amorphous Y40O60, yttrium-site palladium, site average | HSE (remark: this method failed its lab check; a learned potential made the glass) | U_eff (q = 0) 0.13 eV | U_eff (q = -1) 1.62 eV | U_eff (q = -2) 0.06 eV
amorphous Ga40O60, gallium-site tungsten, site average | HSE (remark: this method failed its lab check; a learned potential made the glass) | U_eff (q = +2) 0.68 eV | U_eff (q = +1) 0.55 eV | U_eff (q = 0) 0.52 eV
amorphous Zr33.33O66.67, zirconium-site copper, site average | HSE (remark: this method failed its lab check; a learned potential made the glass) | U_eff (q = -2) 2.15 eV
amorphous Al40O60, aluminum-site antimony, site average | HSE (remark: this method failed its lab check; a learned potential made the glass) | U_eff (q = +1) -0.78 eV | U_eff (q = 0) 3.21 eV
amorphous Hf33.33O66.67, hafnium-site osmium, site average | HSE (remark: this method failed its lab check; a learned potential made the glass) | U_eff (q = +1) 1.09 eV | U_eff (q = 0) 0.77 eV | U_eff (q = -1) 0.51 eV
amorphous Zn20Sn20O60, oxygen-site hydrogen, site average | HSE (remark: this method failed its lab check; a learned potential made the glass; only 1 of 6 sites gave a value) | U_eff (q = 0) -0.76 eV
amorphous Si4O5N2, interstitial H, mean over sites | HSE (remark: this method failed its lab check in oxides; a learned potential made the glass; HSE06 spreads holes too much in silica; only 2 of 6 sites gave a value) | U_eff (q = 0) -1.92 eV